Calculated properties

Nb5 Ta4 V1 (space group P4/mmm) by r2SCAN meta-GGA → absolute value of the spin moment μ_S at the V site (SOC included) 1.62 μ_B
Ba2SrS3 (space group P-3m1) by PET-OMAD-S (machine-learned potential) → E_form -2.1 eV/atom
Au1 Fr1 (space group Pm-3m) by r2SCAN meta-GGA → minimum Fr–Au interatomic distance 3.76 Å
Al2 Sc1 Sn1 (space group I4/mmm) by r2SCAN meta-GGA → shear modulus 62.2 GPa, Young's modulus of elasticity 150 GPa, negative ratio of transverse to axial strain 0.20, ρ 4.68 g cm⁻³, inverse volume compressibility 83.7 GPa, A^U 0.44
Mo2 O12 Y5 (space group C2/m) by r2SCAN+DMFT at 600 K → proportion of states on the magnetic ions at the poorer edge of the DMFT band gap, defined as 0 if the gap is absent or set by a broad band 0.00 %
ordered PtS1.5Se0.5 (space group P2/m), nanosheet, 1-layer-thick film by HSE06+D3 → cleaving energy 0.3 J/m²
MgInNpCl6 (space group P-31c) by r2SCAN+U → E_above_hull 60 meV per atom, ρ 3.48 g cm⁻³
Al1 Ba1 Ga1 (space group P-6m2) by r2SCAN meta-GGA → μ_0M_s 0.009 T, spin polarization of the density of states at the Fermi level 52 %